{"formula": "Li₂MgIrGe", "sg": "R3m", "xc": "GGA-PBE", "unit cell volume (hexagonal axes) [Å³]": 225.6, "number of formula units Z": 3, "volume per atom [Å³]": 15.04}